Computed values

Task: estimate the r2SCANh result for K2Rb3AuO2Te (Pmm2).
Answer: cell volume (Z = 1) 289.4 Å³

Q: What does r2SCAN+rVV10 give for rhombohedral Zr₅As₂Te₄ (R3̄m)?
A: The volume of the conventional unit cell (hexagonal axes, 33 atoms) is 804.9 Å³ and the volume per atom is 24.39 Å³.

Task: estimate the r2SCAN+U result for RbTi2V3O12 (R-3c).
Answer: unit cell volume (hexagonal axes, 108 atoms) 1658 Å³

Task: estimate the SevenNet-l3i5 (machine-learned potential) result for tetragonal AuInTeSe (P4mm).
Answer: volume of the unit cell (8 atoms) 204.0 Å³ and volume per atom 25.50 Å³

Q: What does DFT-PBEsol give for Sn2Si3GeN8 (Pm)?
A: The cell volume V is 174.1 Å³ and the number of atoms in the cell is 14.

Task: estimate the DFT-PBEsol result for tetragonal LaMnSi (P4/nmm).
Answer: cell volume V 118.8 Å³ and number of atoms in the cell 6

Task: estimate the DFT-r2SCAN result for hexagonal Hf₃Zr₃RhBi₂ (P6̄2m).
Answer: unit-cell volume (Z = 1) 199.8 Å³ and volume per atom 22.20 Å³

Task: estimate the PET-OMAD-S (machine-learned potential) result for trigonal Ba₂H₃I (P3̄m1).
Answer: conventional cell volume 135.6 Å³ and number of formula units Z 1

Task: estimate the LAK result for HfRhGe (P-62m).
Answer: cell volume V 151.7 Å³ and number of atoms in the cell 9

Q: What does r2SCAN+rVV10 give for trigonal CsHf₂PTe₂ (P3̄m1)?
A: The unit-cell volume is 163.0 Å³ and the number of atoms in the cell is 6.

Task: estimate the DFT-PBE result for AuSbO2 (P3m1).
Answer: volume of the unit cell (4 atoms) 72.11 Å³

Task: estimate the DFT-r2SCAN result for tetragonal Y₄Ni₄Bi₃Sb₅ (P4̄m2).
Answer: unit cell volume 368.2 Å³ and number of atoms in the cell 16